orthorhombic Pd5PtAu2 in Pbam, no. 55 | DFT (r2SCAN) | states at the Fermi level per eV per atom of its element (Pd 4d): 1.28 | states at the Fermi level per eV per atom of its element (Pt 5d): 1.58 | states at the Fermi level per eV per atom of its element (Au 5d): 0.21
orthorhombic MgPtSn2 in Cmcm, no. 63 | DFT (r2SCAN) | states at the Fermi level per eV per atom of its element (Pt 5d): 0.23 | states at the Fermi level per eV per atom of its element (Sn 5s): 0.14 | states at the Fermi level per eV per atom of its element (Sn 5p): 0.22
tetragonal Y8AuGe5 in I-4, no. 82 | DFT (r2SCAN) | states at the Fermi level per eV per atom of its element (Y 4d): 0.66 | states at the Fermi level per eV per atom of its element (Au 5d): 0.036 | states at the Fermi level per eV per atom of its element (Ge 4s): 0.011 | states at the Fermi level per eV per atom of its element (Ge 4p): 0.12
CaRuRh2Ga4 in R-3m | DFT (r2SCAN) | states at the Fermi level per eV per atom of its element (Ca 3d): 0.17 | states at the Fermi level per eV per atom of its element (Ru 4d): 0.45 | states at the Fermi level per eV per atom of its element (Rh 4d): 0.30 | states at the Fermi level per eV per atom of its element (Ga 4s): 0.042 | states at the Fermi level per eV per atom of its element (Ga 4p): 0.17
orthorhombic SrAgZn2In in Imm2, no. 44 | DFT (r2SCAN) | states at the Fermi level per eV per atom of its element (Sr 4d): 0.77 | states at the Fermi level per eV per atom of its element (Ag 4d): 0.050 | states at the Fermi level per eV per atom of its element (Zn 3d): 0.008 | states at the Fermi level per eV per atom of its element (In 5s): 0.052 | states at the Fermi level per eV per atom of its element (In 5p): 0.69
tetragonal Hf2CoPt9 in P4/mmm, no. 123 | DFT (r2SCAN) | states at the Fermi level per eV per atom of its element (Hf 5d): 0.18 | states at the Fermi level per eV per atom of its element (Co 3d): 0.33 | states at the Fermi level per eV per atom of its element (Pt 5d): 0.58
tetragonal Zr4CoAl in P4/mcc, no. 124 | DFT (r2SCAN) | states at the Fermi level per eV per atom of its element (Zr 4d): 1.16 | states at the Fermi level per eV per atom of its element (Co 3d): 0.72 | states at the Fermi level per eV per atom of its element (Al 3p): 0.48
orthorhombic Y2NiSb in Amm2, no. 38 | DFT (r2SCAN) | states at the Fermi level per eV per atom of its element (Y 4d): 0.68 | states at the Fermi level per eV per atom of its element (Ni 3d): 0.36 | states at the Fermi level per eV per atom of its element (Sb 5s): 0.006 | states at the Fermi level per eV per atom of its element (Sb 5p): 0.088